DFT results

[DFT (r2SCAN)] orthorhombic Bi2O2S [#58]: relative permittivity ε_r (electronic contribution, averaged over directions) = 9.203, directionally averaged long-wavelength refractive index = 3.034
[r2SCAN with HSE06 band edges] ZnTa2O6 [P42/mnm], Ta vacancy: E(0/-5) - E_VBM = 1.53 eV, E_CBM - E(0/-5) = 2.94 eV